Task: estimate the r2SCAN+rVV10 result for H_i in HgMgSeS (R3m).
Answer: ΔV_rel(H_i) 23.6 Å³ and Δμ_tot of the cell upon incorporation of a single H atom 0.00 μB